formula	symmetry	case	experiment	functional	remark	E_surf [J m-2]
(100)-oriented antiperovskite Ti₃InC surface	-	-	-	DFT (r2SCAN)	-	2.0
(001)-oriented La₂Al₂Ge surface	Cmcm	La₂Al₂Ge termination above La₂Al₂Ge	-	DFT (r2SCAN)	-	1.2
Hf2V3Fe	P63/mmc	(10-10) surface, 13.3 Å film	-	hybrid DFT (HSE06)	doubtful: it includes the strain energy of another functional's geometry	2.5
(111)-oriented NaLi₂Bi surface	Fm3̄m	-	-	DFT (r2SCAN)	may be polar	0.6
LaZr8	I4/mmm	(001) surface, 4.5 Å film	-	DFT (r2SCAN)	-	1.2
(112̄0)-oriented CoAuAgSn₂ surface	P3m1	8.7 Å thick film	-	DFT (LDA)	doubtful: it includes the strain energy of another functional's geometry	1.1
(113)-oriented FeCoB surface	Fmmm	-	-	DFT (r2SCAN)	-	2.6
4H-SiC	P63mc	(10-12) surface	SiC (phase not stated): mean surface energy 2.8 J/m² (ceramic)	DFT (r2SCAN)	may be polar	3.6
(100)-oriented GaP surface	P4₂/mnm	-	GaP (F-43m): surface energy 2.6 J/m² (single crystal, (100) face, indentation bend fracture)	DFT (r2SCAN)	-	0.6
LaIrIn4	Cmcm	(100) surface, ending in LaIrIn4 over LaIrIn4	-	DFT (r2SCAN)	-	1.0
(133)-oriented MoIrPt₇ surface	Fmm2	-	-	DFT (r2SCAN)	-	1.9
SrCu4Au8	I4/mmm	(110) surface	-	DFT (r2SCAN)	-	1.1
(100)-oriented Cd₅S₄Se surface	I4̄	18.6 Å thick film	-	PET-MAD-S 1.6 (machine-learned potential)	-	0.8
(112̄1)-oriented DyRh₃B₂ surface	P6/mmm	a half layer of Rh termination above DyRh₂B₂	-	DFT (r2SCAN)	-	1.9
(120)-oriented perovskite NdScO₃ surface	-	-	-	r²SCAN+U	-	1.6
(112)-oriented TaCoB₂ surface	Pnma	without spin polarization	-	DFT (r2SCAN)	-	3.2